Calculated properties

Crystal	Symmetry	System	Functional	Remark	Result
1T-NbS₂	-	N on the S site, 1 out of 18	sX-LDA	-	DOS within ~0.4 eV of EF 0.337 states/eV per atom
CuMgSr₂	Amm2, orthorhombic	-	r²SCAN	-	modulus of the copper nuclear quadrupole coupling e²Qq/h 6.06 MHz; Cu NQR frequency ν_NQR (highest line) 3.23 MHz
FeBa₃N₃	P6₃/m, hexagonal	-	r²SCAN	-	Pugh's ratio B/G 1.82; longitudinal sound velocity vL 3.50 km/s; transverse speed of sound 1.97 km/s; average acoustic velocity 2.19 km/s; Debye temperature TD 231 K; κph,min 0.52 W m-1 K-1
Ga₂PtHf	Cmcm, orthorhombic	-	r²SCAN	-	bulk modulus K 161 GPa
amorphous 67.5HfO₂·32.5Ta₂O₅	-	-	r²SCAN+rVV10	a learned potential made the glass	average BEC of Hf 5.17 e; average BEC of O -2.46 e; average BEC of Ta 5.87 e
UAgNaSe₃	Cmcm, orthorhombic	-	r²SCAN+rVV10	-	largest on-site spin moment (sphere-integrated) 2.00 μB; ΔE (lowest non-altermagnetic order minus lowest altermagnetic order) -15 meV per magnetic atom
LiCdInO3	P21/m	-	r²SCAN	-	convex hull distance ΔE_hull 52 meV atom⁻¹; cohesive energy 3.93 eV/atom; ρ 6.51 g/cm³
Ga₂AgMgSc₄	R3̄m, rhombohedral	-	r²SCAN	-	CIELAB lightness 77; CIE 1976 a* coordinate 1; b* 3; chroma (C*ab) 3
Zr4ZnC2	Cmcm	-	r²SCAN	-	imaginary part of the interband dielectric function at 0.5 eV 50; imaginary part of the interband dielectric function at 0.75 eV 36; imaginary part of the interband dielectric function at 1 eV 26; imaginary part of the interband dielectric function at 1.25 eV 20; imaginary part of the interband dielectric function at 1.5 eV 17; imaginary part of the interband dielectric function at 2 eV 12
FeCoPt2	P4/mmm	-	r²SCAN	-	shear modulus 95.8 GPa; modulus of elasticity 251 GPa; lateral contraction ratio ν 0.31; ρ 15.4 g/cm³; K 223 GPa; universal anisotropy 1.3
Ag₁₀YBa	Pmmm, orthorhombic	-	r²SCAN	-	heat of formation -0.13 eV/atom
AgK₂S₈O₂₆	P1̄, triclinic	-	r²SCAN	-	average K Bader charge 0.93 e; average Ag Bader charge 1.15 e; average S Bader charge 3.90 e; average O Bader charge -1.32 e